r2SCAN run on orthorhombic Ba₃Ag₉Al₂ (Immm, orthorhombic) finished: bare intraband plasma frequency ħω_p = 3.55 eV, minimum unscreened plasma energy over polarizations = 2.58 eV, lowest plasmon energy ħω_pl = 7.57 eV, Q_LSP (−ε′/ε″) at 633 nm = 0.69, solar energy absorption of an opaque layer = 35 %, daylight transmission at 10 nm thickness = 38 %
r2SCAN run on tetragonal MgPd₂Ga₂ (P4/mbm, tetragonal) finished: bare intraband plasma frequency ħω_p = 5.14 eV, lowest plasmon energy ħω_pl = 13.78 eV, Q_LSP (−ε′/ε″) at 633 nm = 0.38, solar energy absorption of an opaque layer = 37 %, daylight transmission at 10 nm thickness = 26 %, spectral extent of optical hyperbolicity = 0.00 eV
r2SCAN run on tetragonal Sr₂CuRhO₆ (I4/m, tetragonal) finished: bare intraband plasma frequency ħω_p = 2.01 eV, minimum unscreened plasma energy over polarizations = 1.71 eV, lowest plasmon energy ħω_pl = 4.90 eV, spectral width of the transmission window above the plasmon = 0.00 eV, Q_LSP (−ε′/ε″) at 633 nm = 0.10, solar energy absorption of an opaque layer = 62 %
r2SCAN+rVV10 run on triclinic In₂TaF₈ (P1̄, triclinic) finished: bare intraband plasma frequency ħω_p = 1.95 eV, minimum unscreened plasma energy over polarizations = 0.57 eV, lowest plasmon energy ħω_pl = 1.11 eV, interband absorption edge = 1.17 eV, spectral width of the transmission window above the plasmon = 0.06 eV, solar energy absorption of an opaque layer = 83 %